First-principles data

We ran PBE on CdZnSe2 (R3m) (remark: without LO-TO splitting) and found that its top zone-centre optical mode is 199 cm-1.
When Sr3MgNb2O9 (P-3m1) is calculated with r2SCAN (remark: without LO-TO splitting), the top zone-centre optical mode is 854 cm-1.
When hcp Y (P63/mmc) (+0.5% biaxial strain in the (0001) plane) is calculated with PBEsol (remark: without LO-TO splitting), the top zone-centre optical mode is 156 cm-1.
We ran PET-OMAD-S (machine-learned potential) on TiSiC2 (P3m1) (remark: without LO-TO splitting) and found that its top zone-centre optical mode is 722 cm-1.